ZrNb₄Ru₅ (P4/mmm, #123) by DFT-r2SCAN => CIELAB lightness L* 79, CIE 1976 a* coordinate 0.00, color parameter b* -6, chroma (C*_ab) 6
Rb3Np2ZrS6 (C2/m) by r²SCAN+rVV10 => average Bader volume of Rb 26.9 Å^3, average Bader volume of Np 21.3 Å^3, average Bader volume of Zr 14.1 Å^3, average Bader volume of S 30.8 Å^3
ordered Mg₀.₂Cd₀.₄Zn₀.₄O (C222₁, #20) by TPSS (remark: doubtful: it includes the strain energy of another functional's geometry) => E − E(I4̄m2 ordering) -4.735 meV atom⁻¹
CsRbHfCl₆ (F4̄3m, #216) by DFT-r2SCAN => maximum phonon frequency at Γ (simulation cell) 329.0 1/cm, excess enthalpy over a mechanical mixture of R3̄ Rb₂HfCl₆ and R3̄ Cs₂HfCl₆ 2.327 meV atom⁻¹
Cs₂YGaI₆ (Fm3̄m, #225) by r²SCAN+rVV10 => mean Bader effective charge Q_B of Cs 0.87 e, mean Bader effective charge Q_B of Y 1.95 e, mean Bader effective charge Q_B of Ga 0.59 e, mean Bader effective charge Q_B of I -0.71 e
PuMg₂CrH₈ (P3̄m1, #164) by DFT-r2SCAN => spontaneous magnetization 0.43 T, spin polarization at E_F 100 %
Ni₃Pt (Cmmm, #65) by DFT-r2SCAN => free-carrier plasma frequency 5.79 eV, square root of the mean-square Fermi velocity 3.50 ×10⁵ m/s, product of resistivity and mean free path 6.69 ×10⁻¹⁶ Ω m², lowest free-carrier plasma energy 5.38 eV, maximum Drude plasma frequency 6.16 eV, ρλ product along the best axis 5.95 ×10⁻¹⁶ Ω m²
CsCrP₂SeS₆ (C2, #5) by r²SCAN+rVV10 => average Bader volume of Cs 37.7 Å^3, average Bader volume of Cr 9.9 Å^3, average Bader volume of P 11.0 Å^3, average Bader volume of Se 28.1 Å^3, average Bader volume of S 30.2 Å^3
VCdBr₄ (C2/m, #12) by DFT (LDA) => net magnetic moment μ 0.50 Bohr magnetons per atom
ordered Mg₀.₅Zn₀.₅O (Pmn2₁, #31), biaxial ε_∥ = -0.8%, (001) plane by rigid-ion Morse (force field) => energy difference ΔE with respect to the unstrained lattice 0.333 meV atom⁻¹, average in-plane stress (tensile positive) -0.545 GPa
Ba2Ni3O8 (C2/m), at 600 K by r²SCAN+U => cubic-to-harmonic force ratio in percent at classical thermal displacements 20, % of heat-carrying phonon scattering from 4ph processes 6, 100 × κ_C/(κ_P + κ_C) 8
K4Ag3F10 (I4/mmm) by DFT-r2SCAN => current spin polarisation P -16 %